At the DFT-HSE06 level, ordered Mg0.5Cd0.5Te0.5Se0.5 in Cc shows a unit cell volume (16 atoms) of 494.2 Å³.
At the DFT-PBEsol level, ReSeO6 in P6/mmm shows a unit-cell volume of 352.4 Å³ and a number of formula units Z of 3.
According to DFT-PBEsol, Ca2Ag in P-62m has a unit-cell volume of 264.6 Å³ and a number of atoms in the cell of 9.
At the SevenNet-l3i5 (machine-learned potential) level, Co2AgCu2In in P-6m2 shows a unit cell volume (Z = 1) of 85.73 Å³ and a volume per atom of 14.29 Å³.
According to r²SCAN+U, NiGeO2 in P1 has a cell volume V (8 atoms) of 100.5 Å³ and a volume per atom of 12.56 Å³.
At the DFT-r2SCAN level, BaFeTe3 in P21/c shows a unit-cell volume of 664.4 Å³ and a number of formula units Z of 4.
According to MACE-MPA-0 (machine-learned potential), Ba2CN2O in R-3m has a unit-cell volume (hexagonal axes) of 374.9 Å³ and a number of atoms in the cell of 18.
At the r²SCAN+D4 level, claudetite II (As2O3) shows a conventional cell volume (20 atoms) of 326.8 Å³.
At the DFT-r2SCAN level, NbAgSi2 in P4/nmm shows a unit cell volume (8 atoms) of 124.6 Å³.
According to vdW-DF3-opt2, CaAu4P2 in R-3m has a volume of the conventional unit cell (hexagonal axes) of 393.3 Å³ and a number of atoms in the cell of 21.
At the DFT-HSE06 level, CsAuSe in I4/mmm shows a unit-cell volume (Z = 8) of 1058 Å³.
According to DFT-r2SCAN, V5Se4 in C2/m has a cell volume V (Z = 2) of 330.8 Å³.
According to DFT-r2SCAN, NdCdOBr3 in P-3m1 has a volume of the unit cell of 654.0 Å³ and a number of atoms in the cell of 24.
At the GFN1-xTB (tight binding) level, Mo2SSe3 in P3m1 (remark: doubtful: it relaxed to a cell whose proportions differ from the given one's by over 8%) shows a cell volume of 117.6 Å³, a number of formula units Z of 1 and a volume per atom of 19.60 Å³.
According to DFT-PBEsol, LiZrTiTaC2S2 in R3m has a cell volume V (hexagonal axes, Z = 3) of 317.8 Å³.
According to DFT-r2SCAN, TlPb2TaSe5 in I4/mcm has a unit cell volume (36 atoms) of 1036 Å³.